Simulation summary

Formula, Symmetry, Case, Method, Result
ordered W0.5Mo0.5O2(1-10), "P-1, No. 2", -, DFT-r2SCAN, γ_surf 1.47 J/m2
RuNd2NaO6, "P21/c, No. 14", at 300 K, DFT-r2SCAN, median free path of the heat carriers 42 nm; median phonon group velocity (heat-carrying modes) 2.8 km/s; median heat-carrier lifetime 12 ps
Ca2TiSiO6, Fm-3m, O 1s core level, DFT-HSE06, VBM-referenced binding energy (BE) 527.20 eV
AlZnNb(011), "Imma, No. 74", "Zn2Al-terminated, with Nb beneath", DFT-r2SCAN, work function Φ 4.63 eV